Computed values

Calculations on YTeBr (space group Pmmn) (temperature: 300) with HSE06+D3 yield a lattice thermal conductivity (LTC) along the highest-LTC direction, HSE06-BTE, 300 K of 5.65 W/mK, an average isotopically pure lattice thermal conductivity at 300 K (BTE, HSE06) of 4.06 W/mK, a 4ph share of the total scattering rate of heat-carrying phonons at 300 K (HSE06 phonon BTE) of 19.0 %, a Λ at κ_cum/κ_L = 0.5 (HSE06 phonon BTE, 300 K) of 17.4 nm, a BTE-calculated a-axis lattice thermal conductivity κ_L at T = 300 K at the HSE06 level of 5.30 W/mK and a lattice thermal conductivity along the b axis at 300 K from the Boltzmann transport equation with HSE06 of 5.65 W/mK.

With r2SCAN, we obtain for Cs2Na2IrO4 (space group C2/m) a calculated VBM–CBM gap of 0.89 eV.

With r2SCAN+rVV10, we obtain for hexagonal Cd(0001)/hexagonal Ru(0001) a separation work of 2.75 J m-2, a shortest interfacial contact distance of 2.66 Å and a Φ(Cd) − Φ(Ru) of -1.13 eV.

With r2SCAN, we obtain for BaNiP (space group Cmce) a ρ_calc of 5.59 g/cc.